First-principles data

r²SCAN predicts that NbZn3Al3 (R-3m) has a density of states at the Fermi level of 0.22 per eV per atom.
r²SCAN gives MnNi6Ir2 (P-1, triclinic) an electronic density of states N(EF) with SO coupling of 1.00 per eV per atom and a SOC-corrected cohesive energy of 4.89 eV/atom.
r²SCAN predicts that Rb2CaH4 (I4/mmm, tetragonal) has an elastic shear modulus of 13.3 GPa, a Young's modulus of 32.4 GPa, a Poisson's ratio of 0.21, a D_calc of 2.41 g/cc, a bulk modulus (K) of 18.9 GPa and a universal anisotropy of 0.18.
r2SCAN+rVV10 gives Pb2PoI2 (R-3m, rhombohedral) an E_above_hull of 17 meV/atom, a cohesive energy of 2.87 eV/atom, a D_calc of 7.27 g/cc and an E_form (SOC) of -0.447 eV/atom.
HSE06 gives TaVW4 (P4/mmm, tetragonal) a calculated band-gap energy of 0.00 eV.
r²SCAN predicts that La2MnCdAs2O2 (P-4m2) has an E_above_hull of 21 meV/atom, a cohesive energy of 5.03 eV/atom and a D_calc of 6.47 g/cc.
r2SCAN+D4 predicts that SiSeS (P21/c, monoclinic) has an elastic shear modulus of 11 GPa and a Young's modulus of 27 GPa.
r2SCAN+rVV10 gives Fr2NaYbI6 (Fm-3m, cubic) an ytterbium 5d occupation number per atom of 2.1, an ytterbium 4f occupation number per atom of 13.3, a barycentre of the filled part of the Yb 4f band referenced to the Fermi energy of -1.59 eV, an iodine 5p occupation number per atom of 5.5 and a barycentre of the filled part of the I 5p band referenced to the Fermi energy of -1.21 eV.
r²SCAN gives Sc2MgAu3 (P4/mmm, tetragonal) a scandium 3d density of states at the Fermi energy per eV per scandium atom of 0.91 and a gold 5d density of states at the Fermi energy per eV per gold atom of 0.092.
r²SCAN gives AgCrSnSe2S2 (Imm2, orthorhombic) an electron DOS effective mass of 0.29 mₑ, an effective conduction band density of states (300 K) of 3.9e+18 cm⁻³, a ΔE to next CB (same spin) of 0.12 eV, an effective mass of holes of 1.6 mₑ, a hole DOS effective mass of 2.1 mₑ and a valence band effective density of states Nv at 300 K of 7.5e+19 cm⁻³.
HSE06+SOC gives holes in ordered Cd0.2Zn0.8Se0.8S0.2 (Imm2, orthorhombic) a Seebeck coefficient at 300 K and a carrier concentration of 1e+18 cm⁻³ of 493 uV/K, a Seebeck coefficient at 300 K and a carrier concentration of 1e+19 cm⁻³ of 302 uV/K, a Seebeck coefficient at 300 K and a carrier concentration of 1e+20 cm⁻³ of 137 uV/K and a Seebeck coefficient at 300 K and a carrier concentration of 1e+21 cm⁻³ of 44 uV/K.
r²SCAN gives SrPb(OH)2Br2 (Cm) a r²SCAN bandgap excluding SOC of 3.69 eV.
PBEsol predicts that LaPtAuPb2 (P4/nmm) has an atomic volume of 24.5 A^3/atom.
r2SCAN+U predicts that Co2O(PO4) (C2/c, monoclinic) has a D_calc of 4.40 g/cc.
r²SCAN gives La6ScIn (P4/mmm, tetragonal) a bulk elastic modulus of 31 GPa.
HSE06+SOC gives ordered Hg0.5Cd0.5Te0.5Se0.5 (R3m, rhombohedral) a S (undoped, 300 K) of -102 uV/K, a S (undoped, 600 K) of -79 uV/K and a S (undoped, 900 K) of -72 uV/K.